With LDA, we obtain for wurtzite InAs in P6₃mc a unit cell volume of 110.5 Å³ and a number of atoms in the cell of 4. Calculations on SrMgSSe in R3m with PBEsol yield a unit cell volume (hexagonal axes, 12 atoms) of 278.9 Å³. Calculations on Ba3Sr5Cu4Co4O24 in Cm with r2SCAN+U yield a unit cell volume (80 atoms) of 941.6 Å³. With r2SCAN, we obtain for MgCdHg₄S₂Se₄ in P1 a unit cell volume of 331.5 Å³ and a number of formula units Z of 1. Calculations on SnSiC₂ in P3m1 with MACE-MPA-0 (machine-learned potential) yield a unit cell volume of 54.25 Å³ and a number of formula units Z of 1. Calculations on LuNb₂Al₄ in I4/mmm with r2SCAN yield a unit cell volume of 254.0 Å³, a number of formula units Z of 2 and a volume per atom of 18.14 Å³. With r2SCAN, we obtain for K₂TiP₂ in P-4m2 a unit cell volume (5 atoms) of 130.9 Å³. Calculations on W5Pb in Cmmm with PBEsol yield a unit cell volume of 200.0 Å³ and a number of formula units Z of 2. Calculations on Co₈CN₃ in C2/m with PET-OMat-S (machine-learned potential) yield a unit cell volume (24 atoms) of 219.4 Å³ and a volume per atom of 9.141 Å³. With EAM (force field), we obtain for Pd₄Ag₃ in C2/m a unit cell volume of 217.5 Å³, a number of atoms in the cell of 14 and a volume per atom of 15.53 Å³. With r2SCAN, we obtain for Sm2TbYN4 in P2/m a unit cell volume (8 atoms) of 123.8 Å³. With r2SCAN+rVV10, we obtain for RbGeP in R3m a unit cell volume (hexagonal axes, 9 atoms) of 238.7 Å³ and a volume per atom of 26.53 Å³. Calculations on L21 TiCo₂Al with LDA yield a unit cell volume (16 atoms) of 185.1 Å³. Calculations on PdNi2Ge2 in Pm with r2SCAN+rVV10 yield a unit cell volume (10 atoms) of 132.3 Å³. With r2SCAN, we obtain for HoTi2Ga4 in I4/mmm a unit cell volume of 245.4 Å³, a number of atoms in the cell of 14 and a volume per atom of 17.53 Å³. With r2SCAN, we obtain for NaLaPb2 in P4/mmm a unit cell volume (4 atoms) of 118.7 Å³. With PET-MAD-S 1.6 (machine-learned potential), we obtain for Al₄C₂Si in R3m a unit cell volume (hexagonal axes, 21 atoms) of 287.5 Å³. Calculations on PdSe₂Br₆ in P-1 with optB88-vdW yield a unit cell volume (9 atoms) of 270.2 Å³ and a volume per atom of 30.02 Å³. Calculations on Sc₃CoIn₂ in P4/mmm with PBEsol yield a unit cell volume (6 atoms) of 115.8 Å³ and a volume per atom of 19.29 Å³. Calculations on AuCu3-type LaBi₃ with PBE+D3 yield a unit cell volume (Z = 1) of 125.0 Å³ and a volume per atom of 31.25 Å³. Calculations on LiPd₂H₂ in I4/mmm with r2SCAN yield a unit cell volume (10 atoms) of 96.90 Å³ and a volume per atom of 9.690 Å³. With MACE-MPA-0 (machine-learned potential), we obtain for Ba₃Sc₂ZrS₅O₄ in P1 a unit cell volume (15 atoms) of 314.6 Å³ and a volume per atom of 20.97 Å³. Calculations on MgIr₅Zn₆ in Immm with r2SCAN yield a unit cell volume of 331.2 Å³ and a number of formula units Z of 2. Calculations on Ti2WSi2 in P4/mbm with PBEsol yield a unit cell volume (10 atoms) of 144.2 Å³. Calculations on Th4As3P in Im-3m with PBEsol yield a unit cell volume (16 atoms) of 367.1 Å³ and a volume per atom of 22.94 Å³. With PBEsol, we obtain for YTi₂Ga₄ in I4/mmm a unit cell volume of 240.1 Å³ and a number of atoms in the cell of 14. With PBE+D3(BJ), we obtain for PtReS₂Se₂ in P3m1 a unit cell volume of 111.4 Å³, a number of formula units Z of 1 and a volume per atom of 18.56 Å³. With r2SCAN, we obtain for HgZn₃Te₄ in R3m a unit cell volume (hexagonal axes) of 725.1 Å³, a number of formula units Z of 3 and a volume per atom of 30.21 Å³. Calculations on ZnHg₃Te₄ in R3m with optPBE-vdW yield a unit cell volume (hexagonal axes) of 852.4 Å³, a number of formula units Z of 3 and a volume per atom of 35.52 Å³. Calculations on Ni8Ir15Au4 in C2/m with r2SCAN yield a unit cell volume of 744.1 Å³ and a number of formula units Z of 2. With r2SCAN, we obtain for Y₄Rh₄Si₇ in Cmcm a unit cell volume of 1063 Å³ and a number of atoms in the cell of 60. With r2SCAN, we obtain for Zn₂Al₂TaN₅ in P2₁ a unit cell volume of 232.8 Å³ and a number of atoms in the cell of 20.